Task: estimate the BEEF-vdW result for SeO$_2$ (selenious anhydride) (space group Fm-3m, No. 225).
Answer: unit cell volume 134.3 Å³ and number of atoms in the cell 12

Q: What does HSEsol give for AgAl31Sn16Te16 (space group P2)?
A: The unit cell volume is 1887 Å³, the number of atoms in the cell is 64 and the volume per atom is 29.49 Å³.

Task: estimate the r2SCAN+rVV10 result for Au$_3$F$_8$ (space group P2$_1$/c, No. 14).
Answer: unit cell volume 308.0 Å³ and number of formula units Z 2

Task: estimate the r2SCAN meta-GGA result for In$_2$GaSb$_3$ (space group Imm2, No. 44).
Answer: unit cell volume (Z = 2) 395.8 Å³

Q: What does r2SCAN meta-GGA give for LaAlGe (space group I41md)?
A: The unit cell volume is 282.8 Å³ and the number of atoms in the cell is 12.

Task: estimate the r2SCAN meta-GGA result for BaMo$_2$O$_6$ (space group P2$_1$2$_1$2$_1$, No. 19).
Answer: unit cell volume 501.5 Å³ and number of formula units Z 4

Task: estimate the HSEsol result for K$_2$Se$_3$ (dipotassium triselenide) (space group Cmc2$_1$, No. 36).
Answer: unit cell volume 594.8 Å³ and number of formula units Z 4

Task: estimate the DFT (PBEsol) result for InGaPBi (space group Cm).
Answer: unit cell volume (24 atoms) 673.6 Å³

Task: estimate the PET-MAD-S 1.6 (machine-learned potential) result for NbAs$_2$ (niobium diarsenide) (space group C2/m, No. 12).
Answer: unit cell volume (Z = 4) 220.5 Å³

Task: estimate the HSE06 hybrid DFT result for ZrGaGe2 (space group I4/mmm).
Answer: unit cell volume (8 atoms) 141.4 Å³

Q: What does WC give for SrAg$_2$S$_2$ (space group P-3m1, No. 164)?
A: The unit cell volume is 106.9 Å³ and the number of formula units Z is 1.

Task: estimate the DFT (PBEsol) result for Ti$_3$AlO$_6$ (space group R3, No. 146).
Answer: unit cell volume (hexagonal axes) 294.2 Å³ and number of formula units Z 3

Task: estimate the r2SCAN+rVV10 result for C$_{18}$H$_{16}$O$_4$ (space group P2$_1$, No. 4).
Answer: unit cell volume 695.4 Å³ and number of formula units Z 2

Q: What does r2SCAN+rVV10 give for Pt$_2$Bi$_3$Se (space group P-3m1, No. 164)?
A: The unit cell volume (12 atoms) is 304.0 Å³ and the volume per atom is 25.33 Å³.

Q: What does r2SCAN meta-GGA give for Sr(PF$_6$)F (space group P2$_1$/c, No. 14)?
A: The unit cell volume (Z = 4) is 471.6 Å³.

Q: What does MACE-MPA-0 (machine-learned potential) give for BaCaSb (space group P4/nmm, No. 129)?
A: The unit cell volume (Z = 2) is 222.9 Å³.